Calculations on Zn3MgO4 [Cmmm] (-2.4% strain along the [100] axis, no transverse cell relaxation) with rigid-ion Morse (force field) yield an energy relative to the unstrained cell of 5.874 meV/atom and a uniaxial stress, positive in tension of -8.829 GPa.

Calculations on TiMn2S4 [Cm] (+1.6% (001) biaxial strain) with PET-OMat-S (machine-learned potential) yield an energy relative to the unstrained cell of 1.962 meV/atom and a mean in-plane stress, positive in tension of 1.200 GPa.

Calculations on Cu4Hg2SiGeS8 [Pm] (+1% uniaxial strain along [100], other dimensions held) with DFT-r2SCAN yield an energy relative to the unstrained cell of 0.901 meV/atom and a uniaxial stress, positive in tension of 1.464 GPa.

Calculations on Al2Se5 [C2/m] (-2% axial strain in the [010] direction) with rVV10 yield an energy relative to the unstrained cell of 2.692 meV/atom and a uniaxial stress, positive in tension of -1.695 GPa.

With DFT-r2SCAN, we obtain for In2Zn2CdO6 [R3m] (ε_biax = +3% in the (11-20) plane, all other strains zero) (remark: doubtful: two programs disagree under PBEsol) an energy relative to the unstrained cell of 21.80 meV/atom.

Calculations on TcHgF6 [C2/m] ([001], [010] shear strain component = +1.12%) with rev-vdW-DF2 yield an energy relative to the unstrained cell of -0.022 meV/atom and a shear stress of -0.029 GPa.

With DFT-r2SCAN, we obtain for AlGa3N4 [I-42m] (+1.2% (001) biaxial strain) an energy relative to the unstrained cell of 2.603 meV/atom and a mean in-plane stress, positive in tension of 3.185 GPa.

Calculations on Ba2SiO4 [P21/m] (ε_biax = -3.6% in the (100) plane, all other strains zero) with MACE-MPA-0+D3(BJ) (machine-learned potential) yield an energy relative to the unstrained cell of 21.02 meV/atom and a mean in-plane stress, positive in tension of -5.799 GPa.

Calculations on Zn2HgCdSe4 [P3m1] ([11-20], [1-100] shear strain component = +2.25%) with DFT-PBEsol yield an energy relative to the unstrained cell of 0.715 meV/atom and a shear stress of 0.401 GPa.

With r²SCAN+D3(BJ), we obtain for γ-InSe [R3m] (+1.2% biaxial strain in the (10-10) plane) an energy relative to the unstrained cell of 1.292 meV/atom and a mean in-plane stress, positive in tension of 0.601 GPa.

With PET-OMat-S (machine-learned potential), we obtain for a sheet of VOCl (+2.4% biaxial strain in its plane) an energy relative to the unstrained cell of 10.61 meV/atom and a mean in-plane stress, positive in tension of 3.159 N/m.

Calculations on Zn3HgSeTe3 [Pmm2] ([100], [010] shear strain component = +3.38%) with SevenNet-l3i5 (machine-learned potential) yield an energy relative to the unstrained cell of 1.087 meV/atom and a shear stress of 0.347 GPa.

Calculations on CsHF [C2/m] (-0.75% axial strain in the [100] direction) with DFT (LDA) (remark: doubtful: it relaxed to a cell whose proportions differ from the given one's by over 8%) yield an energy relative to the unstrained cell of 0.203 meV/atom and a uniaxial stress, positive in tension of -0.450 GPa.

Calculations on InSbSe3 [Cmc21] (+3% axial strain in the [100] direction) with r²SCAN+D4 yield an energy relative to the unstrained cell of 5.012 meV/atom and a uniaxial stress, positive in tension of 1.935 GPa.

With SevenNet-l3i5 (machine-learned potential), we obtain for Sr3Ta2TiO9 [P-3m1] (-0.8% uniaxial strain along [11-20]) an energy relative to the unstrained cell of 0.441 meV/atom and a uniaxial stress, positive in tension of -1.346 GPa.

Calculations on BiLu2SbO6 [R3] (+1% (0001) biaxial strain) with DFT-PBEsol yield an energy relative to the unstrained cell of 1.478 meV/atom and a mean in-plane stress, positive in tension of 1.490 GPa.